{"compound": "PdTcO5", "space_group": "#1", "method": "r2SCAN+rVV10", "volume of the conventional unit cell [Å³]": 227.6, "number of atoms in the cell": 14}
{"compound": "NiIrSb", "space_group": "#129", "method": "r²SCAN", "cell volume V (Z = 2) [Å³]": 92.70, "volume per atom [Å³]": 15.45}
{"compound": "Cs8Ir3O8", "space_group": "#12", "method": "r2SCAN+rVV10", "unit cell volume [Å³]": 1017, "number of atoms in the cell": 38}
{"compound": "Sc5Pt9Si7", "space_group": "#174", "method": "r²SCAN", "unit cell volume (21 atoms) [Å³]": 334.7, "volume per atom [Å³]": 15.94}
{"compound": "orthorhombic Ag2SO4", "space_group": "Fddd", "method": "PET-OMAD-S+D3(BJ) (machine-learned potential)", "volume of the conventional unit cell (56 atoms) [Å³]": 730.0, "volume per atom [Å³]": 13.04}
{"compound": "Ba3Mn2O8", "space_group": "R-3m", "method": "r²SCAN", "cell volume (hexagonal axes, Z = 3) [Å³]": 606.7, "volume per atom [Å³]": 15.56}
{"compound": "Rh2Cl2I3Br", "space_group": "P1", "method": "HSE06+D3", "cell volume [Å³]": 233.5, "number of atoms in the cell": 8}
{"compound": "CrPSe3", "space_group": "#43", "method": "GGA-PBE", "unit cell volume [Å³]": 1870, "number of atoms in the cell": 80}
{"compound": "SrNiAl2", "space_group": "#63", "method": "r²SCAN", "cell volume V (16 atoms) [Å³]": 333.6}
{"compound": "Ir10NiAg", "space_group": "#139", "method": "GGA-PBEsol", "unit cell volume [Å³]": 335.6, "number of atoms in the cell": 24, "volume per atom [Å³]": 13.98}
{"compound": "AgCrSeTe", "space_group": "R3m", "method": "optB88-vdW", "conventional cell volume (hexagonal axes, 12 atoms) [Å³]": 331.9}
{"compound": "Li3SF", "space_group": "#167", "method": "r²SCAN", "unit cell volume (hexagonal axes) [Å³]": 344.4, "number of atoms in the cell": 30, "volume per atom [Å³]": 11.48}
{"compound": "YSiGe", "space_group": "P63/mmc", "method": "PET-OMAD-S (machine-learned potential)", "volume of the conventional unit cell (6 atoms) [Å³]": 118.7}
{"compound": "orthorhombic lithium manganese(III) oxide", "method": "PBE0", "conventional cell volume [Å³]": 73.28, "number of formula units Z": 2}
{"compound": "CaAgP", "space_group": "#194", "method": "optB88-vdW", "cell volume [Å³]": 127.0, "number of formula units Z": 2}
{"compound": "In3Al2As4Sb", "space_group": "#44", "method": "HSE", "unit cell volume [Å³]": 546.8, "number of atoms in the cell": 20}
{"compound": "Ti4GaN2S", "space_group": "P-6m2", "method": "AM05", "cell volume V (8 atoms) [Å³]": 97.81}
{"compound": "Ra2AsBr", "space_group": "R-3m", "method": "r2SCAN+rVV10", "unit-cell volume (hexagonal axes, Z = 3) [Å³]": 499.6}
{"compound": "LiInSbS4", "space_group": "Imma", "method": "r²SCAN", "volume of the unit cell (Z = 4) [Å³]": 625.8}
{"compound": "Sc2GeSe5", "space_group": "Imm2", "method": "r2SCAN+rVV10", "unit cell volume (Z = 2) [Å³]": 391.8, "volume per atom [Å³]": 24.49}
{"compound": "Pd6CuAl2", "space_group": "Fmmm", "method": "MACE-MPA-0 (machine-learned potential)", "volume of the unit cell (Z = 4) [Å³]": 525.8}
{"compound": "spinel cadmium chromite", "space_group": "#227", "method": "HSE", "volume of the unit cell (Z = 8) [Å³]": 635.6}
{"compound": "Ti3VN4", "space_group": "Cmmm", "method": "r²SCAN", "unit cell volume [Å³]": 148.8, "number of formula units Z": 2, "volume per atom [Å³]": 9.302}
{"compound": "NiWO4", "space_group": "P2/c", "method": "vdW-DF3-opt2", "unit-cell volume [Å³]": 126.6, "number of formula units Z": 2}